triclinic HfZrO4(101) [baddeleyite (-101)] with a Pt(100) overlayer by r2SCAN+rVV10 (remark: this method failed a lab check: work of separation) → separation work 1.63 J/m2
monoclinic Sn4Zn2Ca3 (C2/m, monoclinic), (010)-oriented surface, top layer Sn4Zn2Ca3, then Sn4Zn2Ca3 by r²SCAN → E_vac − E_F 3.76 eV
rhombohedral AlAg4Mg2Ca (R-3m, rhombohedral) by r²SCAN → stiffness matrix element C11 118 GPa, stiffness matrix element C12 42.8 GPa, stiffness matrix element C13 36.9 GPa, stiffness matrix element C33 47.4 GPa, stiffness matrix element C44 21.0 GPa, stiffness matrix element C14 -14.2 GPa
orthorhombic InCu2Ca (Pmma, orthorhombic), (001)-oriented surface, film thickness 21.5 Å by r²SCAN → E_vac − E_F 3.48 eV